Compound & Space group & Case & Functional & Input bandgap (HSE06+SOC) [eV] \\
\hline
Cu2CdP8 & P1 & - & r²SCAN's bands fitted to HSE06's (with spin-orbit coupling) & 1.23 \\
chalcopyrite ZnSnAs2 & I-42d & temperature: 300, bands: hse06, carriers: electrons, doping: 19 & r²SCAN's bands fitted to HSE06's (with spin-orbit coupling) & 0.64 \\
ordered TlSe0.5S0.5 & Fmmm & temperature: 600, bands: hse06, carriers: holes, doping: 19 & r²SCAN's bands fitted to HSE06's (with spin-orbit coupling) & 0.66 \\
strontium platinum arsenide (Sr3PtAs2) & R-3c & temperature: 600, bands: hse06, carriers: electrons, doping: 19 & r²SCAN's bands fitted to HSE06's (with spin-orbit coupling) & 1.69 \\
zinc antimonide (ZnSb2) & Pna2_1 & temperature: 900, bands: hse06, carriers: electrons, doping: 19 & r²SCAN's bands fitted to HSE06's (with spin-orbit coupling) & 1.17 \\
NaAgGa2O4 & I-4 & - & r²SCAN's bands fitted to HSE06's (with spin-orbit coupling) & 2.41 \\
calcium silver sulfide (CaAg2S2) & P-3m1 & - & r²SCAN's bands fitted to HSE06's (with spin-orbit coupling) & 1.87 \\
RhTe6I3 & R-3c & - & r²SCAN's bands fitted to HSE06's (with spin-orbit coupling) & 1.29 \\
2H-SnS2 & P-3m1 & - & r²SCAN's bands fitted to HSE06's (with spin-orbit coupling) & 2.19 \\
strontium platinum arsenide (Sr4PtAs2) & I-42d & temperature: 900, bands: hse06, carriers: electrons, doping: 19 & r²SCAN's bands fitted to HSE06's (with spin-orbit coupling) & 1.37 \\
aluminum molybdenum oxide (Al2MoO6) & P4_2/mnm & - & r²SCAN's bands fitted to HSE06's (with spin-orbit coupling) & 2.34 \\